First-principles data

## TlCu2O2(SeO4)2 (C2/m)
DFT-r2SCAN results
Bader partial charge averaged over Tl sites: 0.90 e
Bader partial charge averaged over Cu sites: 1.43 e
Bader partial charge averaged over Se sites: 2.92 e
Bader partial charge averaged over O sites: -0.96 e

## SrNiPdAs2 (strontium nickel palladium arsenide) (I4/mmm, no. 139)
DFT-r2SCAN results
calculated Eg: 0.00 eV

## La2B5 (C2/c)
DFT-r2SCAN results
La 5d contribution to N(EF) in states per eV per La atom: 0.49
La 4f contribution to N(EF) in states per eV per La atom: 0.075
B 2p contribution to N(EF) in states per eV per B atom: 0.11

## LiBr·H2O (Cmcm, no. 63), p-type transport
r2SCAN + SOC results
peak thermoelectric power factor per relaxation time at room temperature: 27 ×10¹⁰ W/(m K² s)
peak thermoelectric power factor per relaxation time at 600 K: 52 ×10¹⁰ W/(m K² s)
peak thermoelectric power factor per relaxation time at 900 K: 62 ×10¹⁰ W/(m K² s)

## LaY2AlO (P4/mmm)
DFT-r2SCAN results
La 5d orbital occupancy per atom: 2.3
mean energy of the filled lanthanum 5d states measured from the Fermi level: -2.05 eV
La 4f orbital occupancy per atom: 0.1
mean energy of the filled lanthanum 4f states measured from the Fermi level: -2.55 eV
Y 4d orbital occupancy per atom: 1.9
mean energy of the filled yttrium 4d states measured from the Fermi level: -1.99 eV

## amorphous Si0.73Mg0.27OxNy (N/(N+O) = 0.73)
r2SCAN+rVV10 results
remark: a learned potential made the glass; this method failed its lab check; its conductivities tend to be low
κAF(100 K): 0.506 W/m-K
κAF(150 K): 0.802 W/m-K
κAF(200 K): 1.02 W/m-K
κAF(250 K): 1.19 W/m-K
κAF(400 K): 1.47 W/m-K
κAF(500 K): 1.56 W/m-K

## LiNp4O12 (lithium neptunium oxide) (P-1, no. 2)
DFT-r2SCAN results
effective valence band density of states (300 K): 1.1e+21 cm^-3
energy offset ΔE to the next same-spin valence band: 0.15 eV
energy separation between the spin-up and spin-down valence-band maxima: 0.62 eV

## Eu3BiV4O16 (europium bismuth vanadium oxide) (C222, no. 21)
DFT-r2SCAN results
EFG tensor eigenvalue Vzz for Bi: 7.56 ×10²¹ V/m²
bismuth electric field gradient (EFG) asymmetry parameter: 0.00
size of the Bi NMR quadrupolar coupling CQ: 77.1 MHz
highest NQR transition frequency for Bi: 12.8 MHz

## TiRu3RhAl3 (P4mm), (110) surface, 4.2 Å film
DFT-PBEsol results
calculated Eg: 0.00 eV

## MgV2O4 (magnesium vanadium oxide) (I4_1/amd, no. 141), Li(V) center, 1 in 8
DFT-PBEsol results
remark: doubtful
ΔE_sub: -0.93 eV

## MgZr6O12 (R-3)
DFT-r2SCAN results
N(EF): 0.20 per eV per atom

## K2PdO3 (P63/mcm)
r2SCAN + SOC results
valence-band spin-splitting energy: 0.00 meV
valence-band spin-splitting constant: 0.00 eV Å
conduction band spin-splitting energy: 0.00 meV
k-linear conduction-band spin-splitting coefficient: 0.00 eV Å